Calculated properties

formula & method & remark & result \\
\hline
film of cubic CaS(100) on hexagonal WS$_2$(0001) & r2SCAN+rVV10 & - & work of separation 0.339 J/m²; shortest distance across 3.48 Å; interface dipole -0.0147 eV \\
P-6m2 LiPd(10-11) on I41/amd YVO4(100) & r2SCAN+rVV10 & this method failed a lab check: work of separation & work of separation 1.03 J/m² \\
film of cubic Ag(111) on tetragonal CuAlS$_2$(110) & r2SCAN+rVV10 & this method failed a lab check: work of separation & work of separation 0.90 J/m² \\
film of tetragonal Sr$_2$ZnN$_2$(001) on cubic SrTiO$_3$(100) & r2SCAN+rVV10 & - & work of separation 3.39 J/m²; shortest distance across 2.03 Å; interface dipole -3.67 eV \\
Fm-3m Ag(100) on P21/c PrCuS2(011) & r2SCAN+rVV10 & this method failed a lab check: work of separation & work of separation 1.07 J/m² \\
film of cubic ThRh$_3$(111) on rhombohedral Sb(0001) & r2SCAN+rVV10 & - & work of separation 2.34 J/m²; shortest distance across 2.53 Å; contact potential -0.36 eV \\
Cu(111) on Mo2B(101) (CuAl2 structure) & r2SCAN+rVV10 & - & work of separation 3.74 J/m²; work of adhesion (at most twice the metal's surface energy) 3.71 J/m²; contact angle 0 degrees; spacing 1.71 Å \\
film of hexagonal CaIn$_2$P$_2$(0001) on cubic InP(111)B, lattice match 2 & r2SCAN+rVV10 & - & work of separation 1.74 J/m²; shortest distance across 2.49 Å; interface dipole -1.22 eV \\
film of cubic LaPb$_3$(100) on cubic LaTe(100) & r2SCAN+rVV10 & - & work of separation 1.06 J/m²; shortest distance across 3.27 Å; contact potential 1.38 eV \\
film of orthorhombic CaAg(001) on GaSe(0001) [P-6m2] & r2SCAN+rVV10 & this method failed a lab check: work of separation & work of separation 0.54 J/m² \\
film of orthorhombic TiSi(210) on tetragonal HfGeO$_4$(001) & r2SCAN+rVV10 & this method failed a lab check: work of separation & work of separation 1.26 J/m² \\
P63/mmc K3P(10-10) on I4/mmm Bi2O2Se(112) & r2SCAN+rVV10 & - & work of separation 0.88 J/m²; shortest distance across 2.56 Å \\
film of cubic Li(110) on orthorhombic Ni$_2$Si(101), lattice match 4 & r2SCAN+rVV10 & - & work of separation 2.35 J/m²; shortest distance across 2.39 Å; contact potential -1.69 eV \\
film of cubic CsCl(110) on orthorhombic SrZnO$_2$(001) & r2SCAN+rVV10 & - & work of separation 0.91 J/m²; shortest distance across 2.65 Å; interface dipole -1.50 eV \\
P-6m2 ZrTe(10-10) on P21/m HfS3(001) & r2SCAN+rVV10 & this method failed a lab check: work of separation & work of separation 0.27 J/m² \\
film of cubic ZrN(100) on cubic LuS(100) & r2SCAN+rVV10 & - & work of separation 1.10 J/m²; shortest distance across 2.32 Å; contact potential -0.20 eV \\
R-3m Cs2O(0001) on Fm-3m ZrO2(111) & r2SCAN+rVV10 & - & work of separation 0.323 J/m²; shortest distance across 3.23 Å; interface dipole -1.52 eV \\
film of trigonal CaCd$_2$As$_2$(0001) on cubic GaAs(111)B & r2SCAN+rVV10 & - & work of separation 1.09 J/m²; shortest distance across 2.20 Å; interface dipole -0.121 eV \\
Pm-3m HoHg(110) on C2/c LaNbO4(010) & r2SCAN+rVV10 & this method failed a lab check: work of separation & work of separation 1.60 J/m² \\
film of cubic CdSe(110) on cubic Gd$_3$Ga$_5$O$_{12}$(110) & r2SCAN+rVV10 & - & work of separation 1.27 J/m²; shortest distance across 2.18 Å; interface dipole 1.62 eV \\
film of cubic Na(110) on tetragonal MoSi$_2$(001) & r2SCAN+rVV10 & - & work of separation 1.48 J/m²; shortest distance across 2.92 Å; contact potential -1.67 eV \\
film of cubic TaN(100) on cubic AlSb(100) & r2SCAN+rVV10 & this method failed a lab check: work of separation & work of separation 1.49 J/m² \\
P6/mmm HfB2(0001) on 6H SiC(0001)B & r2SCAN+rVV10 & this method failed a lab check: work of separation & work of separation 6.16 J/m² \\
N-terminated tungsten carbide-type TaN(10−12)/Re(0001) interface & r2SCAN+rVV10 & - & work of separation 3.12 J/m²; work of adhesion (at most twice the metal's surface energy) 3.12 J/m²; contact angle 91.5 degrees; spacing 1.47 Å \\